C19H12F5NO2S [P-1]
functional: r2SCAN+rVV10
formation energy: -0.33 eV per atom

InAuZr [F-43m, #216], neutral vacancy on the gold sublattice (V_Au), Au-rich
functional: r²SCAN
formation energy: 3.34 eV

NiCsCl₃ [P6₃/mmc, #194], at 300 K
functional: r2SCAN+U+rVV10
lattice thermal conductivity within one 100 nm grain (a): 0.75 W/(m K)
lattice thermal conductivity within one 100 nm grain (b): 0.75 W/(m K)
lattice thermal conductivity within one 100 nm grain (c): 3.5 W/(m K)

BaSr4S5 [Immm], electrons
functional: r2SCAN + SOC
Seebeck coefficient at 300 K (doping 1e+18 per cm³): -500 μV/K
Seebeck coefficient at 300 K (doping 1e+19 per cm³): -304 μV/K
Seebeck coefficient at 300 K (doping 1e+20 per cm³): -125 μV/K
Seebeck coefficient at 300 K (doping 1e+21 per cm³): -34 μV/K